Simulation summary

crystal; symmetry; system; method; calculated band gap [eV]; lab value
cubic BaO₃Sn; Pm-3m; single point on the r2SCAN geometry; DD-r2SCANH with spin-orbit coupling; 3.6; band gap 3.1 eV (perovskite)
Cl₇Cs₃Hg₂; I4/mmm; -; r2SCAN+rVV10; 0.9; -
C₉H₃Br₂NO₂S; C2/c; -; HSE06+D3(BJ); 3.7; -
Ba₃Bi₂Ca₂O₂; P-4m2; -; PBEsol; 0.3; -
Cu5NiSn2; R3m; -; HSE06; 0.0; -
Br₆RhSb; C2; -; HSE06; 1.8; -
MgO₁₀P₂V₂; C2; -; HSE06; 3.6; -
MgRhSb; Pnma; -; r²SCAN; 0.0; -